crystal, symmetry, theory, result
Y4Ir3Ge, Pmm2, r2SCAN, EFG V_zz (Ge) -1.55 ×10²¹ V/m²; Ge quadrupolar coupling magnitude 7.33 MHz; highest ν_NQR(Ge) 1.22 MHz
orthorhombic hafnium nickel carbide (Hf4NiC2), Cmcm, r2SCAN, EFG V_zz (Ni) -7.29 ×10²¹ V/m²; EFG asymmetry parameter η at the Ni site 0.33; Ni quadrupolar coupling magnitude 28.5 MHz; highest ν_NQR(Ni) 14.5 MHz; EFG V_zz (C) 0.32 ×10²¹ V/m²; EFG asymmetry parameter η at the C site 0.61
orthorhombic CaIn6Sn5 intermetallic, Immm, r2SCAN, EFG V_zz (Ca) -0.21 ×10²¹ V/m²; EFG asymmetry parameter η at the Ca site 0.37; Ca quadrupolar coupling magnitude 0.209 MHz; highest ν_NQR(Ca) 0.044 MHz
BaYON, Pca21, r2SCAN, EFG V_zz (O) 0.87 ×10²¹ V/m²; EFG asymmetry parameter η at the O site 0.79; O quadrupolar coupling magnitude 0.539 MHz; highest ν_NQR(O) 0.148 MHz; EFG V_zz (N) -1.15 ×10²¹ V/m²; EFG asymmetry parameter η at the N site 0.95
tetragonal Sc4Pt5Al intermetallic, P4/mmm, r2SCAN, EFG V_zz (Al) -0.56 ×10²¹ V/m²; EFG asymmetry parameter η at the Al site 0.00; Al quadrupolar coupling magnitude 1.97 MHz; highest ν_NQR(Al) 0.592 MHz
rhombohedral La2Co intermetallic, R-3m, r2SCAN, EFG V_zz (La) 6.78 ×10²¹ V/m²; EFG asymmetry parameter η at the La site 0.00; La quadrupolar coupling magnitude 33.8 MHz; highest ν_NQR(La) 7.24 MHz; EFG V_zz (Co) -1.13 ×10²¹ V/m²; EFG asymmetry parameter η at the Co site 0.00
orthorhombic ordered Mg0.5Cd0.5Se, Pmc2_1, r²SCAN+rVV10, EFG V_zz (Mg) 0.131 ×10²¹ V/m²; EFG asymmetry parameter η at the Mg site 0.84; Mg quadrupolar coupling magnitude 0.630 MHz; highest ν_NQR(Mg) 0.171 MHz; EFG V_zz (Cd) -0.78 ×10²¹ V/m²; EFG asymmetry parameter η at the Cd site 0.12
LiAgPuCl6, P-31c, r²SCAN+U, EFG V_zz (Cl) 7.47 ×10²¹ V/m²; EFG asymmetry parameter η at the Cl site 0.72; Cl quadrupolar coupling magnitude 14.8 MHz; highest ν_NQR(Cl) 7.99 MHz
orthorhombic neodymium hafnium sulfide (Nd2HfS5), Pnma, r2SCAN, EFG V_zz (Hf) -12.3 ×10²¹ V/m²; EFG asymmetry parameter η at the Hf site 0.78; Hf quadrupolar coupling magnitude 1001 MHz; highest ν_NQR(Hf) 200 MHz
tetragonal magnesium ruthenium oxide (MgRu2O6), P4_2/mnm, r2SCAN, EFG V_zz (Mg) -0.185 ×10²¹ V/m²; EFG asymmetry parameter η at the Mg site 0.97; Mg quadrupolar coupling magnitude 0.891 MHz; highest ν_NQR(Mg) 0.237 MHz; EFG V_zz (Ru) -2.84 ×10²¹ V/m²; EFG asymmetry parameter η at the Ru site 0.55
orthorhombic MoNi5Pt6 intermetallic, Immm, r2SCAN, EFG V_zz (Mo) 1.15 ×10²¹ V/m²; Mo quadrupolar coupling magnitude 0.613 MHz; highest ν_NQR(Mo) 0.182 MHz
tetragonal strontium silver silicide (SrAgSi3), I4mm, r2SCAN, EFG V_zz (Sr) 1.33 ×10²¹ V/m²; EFG asymmetry parameter η at the Sr site 0.00; Sr quadrupolar coupling magnitude 9.81 MHz; highest ν_NQR(Sr) 1.64 MHz; EFG V_zz (Ag) -3.73 ×10²¹ V/m²; EFG asymmetry parameter η at the Ag site 0.00